{"compound": "hexagonal LaLi2Al3", "space_group": "P6/mmm, no. 191", "method": "MACE-MPA-0 (machine-learned potential)", "unit-cell volume [Å³]": 116.5, "number of atoms in the cell": 6, "volume per atom [Å³]": 19.42}
{"compound": "Cu2CdSnSeSTe2", "space_group": "Cm", "method": "DFT (r2SCAN)", "cell volume V [Å³]": 422.2, "number of formula units Z": 2}
{"compound": "TbFeO3", "space_group": "Pnma", "method": "r2SCAN+U", "conventional cell volume [Å³]": 227.0, "number of atoms in the cell": 20, "volume per atom [Å³]": 11.35}
{"compound": "orthorhombic Ca2Cu3Ga4", "space_group": "Fmmm, no. 69", "method": "DFT (r2SCAN)", "cell volume V (Z = 4) [Å³]": 642.6, "volume per atom [Å³]": 17.85}
{"compound": "monoclinic SbGa7PAs7", "space_group": "Cm, no. 8", "method": "GFN1-xTB (tight binding)", "unit cell volume [Å³]": 750.5, "number of atoms in the cell": 32}
{"compound": "trigonal AlB2P3", "space_group": "P3m1, no. 156", "method": "DFT (PBEsol)", "unit cell volume [Å³]": 85.37, "number of formula units Z": 1, "volume per atom [Å³]": 14.23}
{"compound": "CoP2O6", "space_group": "C2/c", "method": "DFT (PBEsol)", "cell volume V [Å³]": 403.8, "number of atoms in the cell": 36}
{"compound": "monoclinic PtSiO3", "space_group": "C2/m, no. 12", "method": "r2SCAN+rVV10", "unit cell volume (20 atoms) [Å³]": 238.4}